argyrodite-type TiAg8S6; r2SCAN shifted to the HSE06 gap; calculated blueshift of the absorption onset from the bandgap 0.24 eV; direct absorption onset at α = 10 μm⁻¹ 2.37 eV; direct absorption coefficient at 589 nm 4.0 per μm; theoretical maximum power conversion efficiency of a 0.5 μm thick solar cell from direct absorption 24.2 %
TiCrYO6 in Cc; r2SCAN+U shifted to the HSE06 gap; calculated blueshift of the absorption onset from the bandgap 0.07 eV; direct absorption onset at α = 10 μm⁻¹ 2.42 eV; direct absorption coefficient at 589 nm 0.00 per μm; theoretical maximum power conversion efficiency of a 0.5 μm thick solar cell from direct absorption 12.8 %